Mo2N (space group R-3m), at 8 GPa by HISS -> lowest optical phonon at the zone centre (negative if imaginary) 130.8 cm⁻¹
Zr4GaP (space group P4/mcc) by r²SCAN -> nearest neighbours (Ga–Ga) 2.70 Å, nearest neighbours (P–P) 2.70 Å, nearest neighbours (Zr–P) 2.77 Å